| crystal | symmetry | case | theory | remark | result |
|---|---|---|---|---|---|
| Ba2LaNbO6 | C2/m | (111) surface, ending in O over O and O, from the bulk band edges | HSE06 hybrid DFT | - | surface electron affinity 1.65 eV |
| F6FeRh | R-3, #148 | - | HSE06 hybrid DFT | doubtful | electron effective mass 1.27 electron masses |
| Rh5Sc4Ta | P4/mmm, #123 | neutral vacancy on the Ta sublattice, Ta-rich | r2SCAN meta-GGA | - | formation energy 0.89 eV |
| Y3Au2Si3 | Cmcm | - | r2SCAN meta-GGA | - | elastic constant (C44) 49.0 GPa; elastic constant (C55) 63.0 GPa; elastic constant (C66) 72.0 GPa |
| CNb3Zn3 | Fd-3m, #227 | - | r2SCAN meta-GGA | - | electrons per atom (filled shells, Nb 4d) 4.4; band centre from the Fermi level (filled shells, Nb 4d) -2.47 eV; electrons per atom (filled shells, Zn 3d) 9.9; band centre from the Fermi level (filled shells, Zn 3d) -7.43 eV; electrons per atom (filled shells, C 2p) 3.2; band centre from the Fermi level (filled shells, C 2p) -4.22 eV |
| Li6SnGe | P4/mmm | - | DFT (PBEsol) | - | shear modulus 22 GPa; Young's modulus 54 GPa |
| FeGaIr2 | P4/mmm, #123 | - | r2SCAN meta-GGA | - | reflectance (450 nm) 52 %; reflectance (550 nm) 51 %; reflectance (633 nm) 49 %; reflectance (650 nm) 49 % |
| C12H8N2Se4 | P-1, #2 | - | r²SCAN+D3(BJ)-ATM | - | formation energy 0.12 eV per atom |
| CaO5Ti2 | Pmmn, #59 | - | GW (G0W0 from r²SCAN) | - | calculated band gap 5.54 eV |
| Br5CY3 | P-1, #2 | - | r²SCAN+rVV10 | - | field gradient Vzz (C) -1.88 ×10²¹ V/m²; field gradient's asymmetry (C) 0.02 |
| TaPd | P4/nmm | - | r2SCAN meta-GGA | - | lowest optical phonon at the zone centre (negative if imaginary) 132.8 cm⁻¹ |
| CoO10P2Ti2 | P21/c, #14 | at 300 K | r²SCAN+U | - | frequency below which heat is carried in 100 nm grains (50%) 87 cm-1; frequency below which heat is carried in 100 nm grains (90%) 314 cm-1 |
| amorphous Ti35Te65 oxide | - | - | r²SCAN+rVV10 | a learned potential made the glass; this method failed its lab check; its conductivities tend to be low | Allen-Feldman thermal conductivity at 300 K 0.647 W/(m K); thermal diffusivity at 300 K 0.297 mm²/s |
| W2TiCr3 | Amm2 | - | MACE-MPA-0 (machine-learned potential) | - | bulk modulus 246 GPa |
| indium tellurate | P321, #150 | H at an interstitial site | HSE06 hybrid DFT | - | transition level above valence band (+1/0) 3.06 eV; transition level below conduction band (+1/0) 0.03 eV |
| CeCuSTe | P21/c, #14 | - | r2SCAN meta-GGA | - | band centre from the valence band top (filled shells, Te 5s) -11.59 eV; electrons per atom (filled shells, Te 5p) 4.6; band centre from the valence band top (filled shells, Te 5p) -3.10 eV; electrons per atom (filled shells, S 3p) 4.7; band centre from the valence band top (filled shells, S 3p) -3.73 eV |